DFT results

CaPt4Cd4 intermetallic [I4/mmm] by GGA-PBE => M_tot 0.00 μB per formula unit
ruthenium tantalum oxide (Ru4Ta3O14) [P42/mnm] by r²SCAN => magnetic moment 0.00 μB/formula unit
V2MoMn [Fm-3m] by r²SCAN => total spin moment 0.46 μB per formula unit
calcium zirconium oxide (Ca2ZrO4) [Pbam] by r²SCAN+rVV10 => total spin moment 0.00 μB/formula unit
CdIn2 intermetallic [I4/mmm] by r²SCAN => net moment 0.00 μB/formula unit
Co7Al [Fm-3m] by v2-sregTM => total spin moment 10.57 μB per formula unit
tantalum sulfide (Ta2S3) [P-31m] by r²SCAN => magnetic moment per formula unit 0.00 μB
orthorhombic CrNa2O4 by GGA-PBE => total magnetic moment 0.00 μB/formula unit